Calculated properties

| compound | symmetry | theory | remark | result |
|---|---|---|---|---|
| α-zinc molybdate | - | PBE+D3 | D3 may have made this false | volume of the conventional unit cell 523.4 Å³; number of atoms in the cell 36; volume per atom 14.54 Å³ |
| triclinic Gd9Ti6NbO28 | P1 | r2SCAN | - | volume of the unit cell (Z = 1) 550.4 Å³; volume per atom 12.51 Å³ |
| hexagonal YPdIn | P-62m | PET-MAD-S 1.6 (machine-learned potential) | - | conventional cell volume 196.0 Å³; number of formula units Z 3; volume per atom 21.78 Å³ |
| tetragonal LaIr2Ge2 | P4/nmm | r2SCAN | - | conventional cell volume 187.1 Å³; number of atoms in the cell 10 |
| orthorhombic Ag3Cu3Sb2 | Pmm2 | PET-OMat-S (machine-learned potential) | - | unit cell volume 141.9 Å³; number of atoms in the cell 8; volume per atom 17.74 Å³ |
| cubic ZnSe2 (zinc diselenide) | Fm-3m | LDA | - | unit cell volume (Z = 4) 249.6 Å³ |
| GaAlBN3 | P3m1 | PET-MAD-S 1.6 (machine-learned potential) | - | unit cell volume 55.39 Å³; number of atoms in the cell 6 |
| monoclinic MgZn2O3 | P2/m | PBE | - | unit-cell volume 119.8 Å³; number of atoms in the cell 12 |
| monoclinic Mg2CdTe3 | Cc | r²SCAN+D3(BJ)-ATM | - | cell volume V (24 atoms) 810.1 Å³; volume per atom 33.75 Å³ |
| cubic TlInPd2F6 | Fm-3m | LDA | - | unit cell volume 583.8 Å³; number of atoms in the cell 40; volume per atom 14.60 Å³ |
| tetragonal AgCdSbS4 | I-4 | LDA | - | volume of the unit cell 337.2 Å³; number of atoms in the cell 14 |
| C1b MgAgAs | - | r2SCAN | - | cell volume V 248.2 Å³; number of formula units Z 4 |
| monoclinic Al3GaSnSb2Te | Cm | r2SCAN | - | volume of the unit cell 476.9 Å³; number of formula units Z 2 |
| Mo3InSe3 | P63/m | PBE | - | unit cell volume (Z = 2) 322.3 Å³ |
| tetragonal Be12Cr | I4/mmm | SevenNet-0 (machine-learned potential) | - | cell volume 213.0 Å³; number of formula units Z 2; volume per atom 8.192 Å³ |
| LiBSe2 | I-42d | MACE-MPA-0 (machine-learned potential) | - | unit cell volume (16 atoms) 289.9 Å³ |
| tetragonal BaSr2Ti2O7 | I4/mmm | r2SCAN | - | unit cell volume 319.4 Å³; number of atoms in the cell 24 |
| zinc blende cobalt(II) oxide | - | r²SCAN+U+rVV10 | - | volume of the unit cell (8 atoms) 93.92 Å³ |
| CsRb4ICl4 | Imm2 | r2SCAN | - | cell volume V (20 atoms) 809.7 Å³; volume per atom 40.48 Å³ |
| monoclinic Ni4AlGe3 | Cm | r2SCAN | - | unit cell volume (16 atoms) 210.2 Å³; volume per atom 13.14 Å³ |
| monoclinic MgSiO3 (magnesium metasilicate) | C2/m | MACE-MPA-0 (machine-learned potential) | - | unit cell volume (20 atoms) 188.6 Å³ |
| orthorhombic Nb2VO4 | Pnnm | r²SCAN+U | - | volume of the unit cell 161.1 Å³; number of formula units Z 2; volume per atom 11.51 Å³ |
| rhombohedral ScZnAlO4 | R3m | r2SCAN | - | unit cell volume (hexagonal axes, 21 atoms) 226.4 Å³ |
| trigonal ordered Sc0.5In0.25Al0.25N | P3m1 | PET-OMAD-S (machine-learned potential) | - | cell volume 108.0 Å³; number of atoms in the cell 8; volume per atom 13.50 Å³ |
| trigonal Ti3MoRh2 | P-3m1 | r2SCAN | - | unit cell volume 178.5 Å³; number of formula units Z 2 |
| rhombohedral CaZrP2 | R-3m | r2SCAN | - | volume of the unit cell (hexagonal axes, Z = 3) 255.6 Å³; volume per atom 21.30 Å³ |
| tetragonal MnPd5Al2 | I4/mmm | r2SCAN | - | volume of the conventional unit cell 232.5 Å³; number of atoms in the cell 16 |
| rhombohedral K2RbYI6 | R3 | PBEsol | - | cell volume V (hexagonal axes, 30 atoms) 1427 Å³ |
| tetragonal Ti2CoAl3 | P4/mmm | r2SCAN | - | volume of the conventional unit cell (6 atoms) 86.58 Å³ |
| tetragonal BaCuSF (barium copper sulfur fluoride) | P4/nmm | r²SCAN-L | - | unit-cell volume 152.1 Å³; number of atoms in the cell 8 |
| SbBP2 | P3m1 | revPBE | - | volume of the conventional unit cell 85.62 Å³; number of formula units Z 1 |
| trigonal Cu13BeO | P-3m1 | r2SCAN | - | unit cell volume (30 atoms) 341.4 Å³ |